First-principles data

Sc5Si3 (P63/mcm, hexagonal) was studied in PBEsol, where its shear modulus equals 75 GPa and its Young's modulus equals 176 GPa.

Within r2SCAN+U, BaMg4Mn6O15 (Im-3m) is found to have a shear modulus of 77.8 GPa, a Young's modulus of 196 GPa, a Poisson ratio of 0.26, a density of 4.72 g/cm³, a hydrostatic bulk modulus of 138 GPa and a universal anisotropy index of 0.15.

Within r²SCAN, BaSrGe (P4/nmm, tetragonal) is found to have a shear modulus of 12.6 GPa, a Young's modulus of 32.5 GPa, a Poisson ratio of 0.29, a density of 4.37 g/cm³, a hydrostatic bulk modulus of 25.4 GPa and a universal anisotropy index of 1.2.

Within r²SCAN, Pr3Sn (Pm-3m) is found to have a shear modulus of 24.7 GPa, a Young's modulus of 63.2 GPa, a Poisson ratio of 0.28, a density of 7.23 g/cm³, a hydrostatic bulk modulus of 47.4 GPa and a universal anisotropy index of 0.37.